Simulation summary

Compound; Symmetry; System; Functional; Remark; Result
V5W4Fe; P4/mmm; -; DFT-r2SCAN; -; "N_3d(EF) of V in states/(eV·V atom) 0.52; N_5d(EF) of W in states/(eV·W atom) 0.39; N_3d(EF) of Fe in states/(eV·Fe atom) 0.29"
Zr4PTe4; C2/m; -; r2SCAN+rVV10; -; "Te 5p orbital occupancy per atom 4.4; occupied Te 5p band center relative to the Fermi level -3.53 eV"
monoclinic HfO2; -; pair made of Sr at the Hf position and N at the O position; DFT-r2SCAN; "the host may rearrange around N_O(+3); the host may rearrange around Sr_Hf(0)"; pair binding energy (N_O (q = +3) + Sr_Hf (q = 0) → (N_O-Sr_Hf) (q = +3), isolated defects minus complex) 2.97 eV
Sr2PbTe3; Immm; -; r2SCAN+rVV10 shifted to the HSE06 gap; -; "zero-frequency electronic refractive index 2.86; clamped-ion dielectric permittivity ε(∞) 8.15; refractive index n (λ = 589 nm) 3.59; optical anisotropy Δn in the long-wavelength limit 0.287; birefringence Δn at 589 nm 1.332; photon energy at which the direct absorption coefficient reaches 1 μm⁻¹ 2.21 eV"